First-principles data

According to BEEF-vdW, TaSn3S5Se3 (space group Pm) (remark: doubtful: it relaxed to a cell whose proportions differ from the given one's by over 8%) has a volume of 27 Å³/atom.

At the PBEsol+DMFT level, Cu substituting for Ti in TiO2-II (space group Pbcn) (1 in 8) shows a largest lasting moment of a d shell in the paramagnet of 0.382 μB and a largest instantaneous moment of a d shell of 0.986 μB.

At the HSE06 level, Fe2ZnGaAl2 (space group Amm2) shows a density of states within about 0.4 eV of the Fermi level of 0.260 states/eV per atom.

According to r²SCAN+rVV10, La4As2P (space group Cmcm) has a mean Bader basin volume (La) of 26.2 Å³, a mean Bader basin volume (As) of 34.4 Å³ and a mean Bader basin volume (P) of 35.8 Å³.